DFT results

compound & space group & case & functional & result \\
\hline
Ni$_{12}$CoGe$_{3}$ & P4/mmm, no. 123 & - & DFT-LDA & mean formation energy of a set of vacancies 1.26 eV \\
Cs$_{2}$RbFeC$_{6}$N$_{6}$ (001) & P2$_{1}$/c, no. 14 & outermost layer N (out of CsN), subsurface Cs (out of CsN) and C & r2SCAN meta-GGA & position of filled surface states above the valence band edge 0.18 eV; mean in-plane tensile surface stress -0.1 N/m \\
Nb$_{4}$CrSe$_{8}$ & P6$_{3}$/mmc, no. 194 & double counting: fixed, kelvin: 600 & r²SCAN+DMFT at 600 K with a fixed double counting & relative DMFT spectral weight of the magnetic ions at the poorer gap edge (taken as 0 for no gap or a gap set by a wide band) 0.00 % \\
SnY$_{2}$La & P4/mmm, no. 123 & - & r2SCAN meta-GGA & La magnetic moment 0.27 Bohr magnetons; Y magnetic moment 0.35 Bohr magnetons; Sn magnetic moment -0.03 Bohr magnetons \\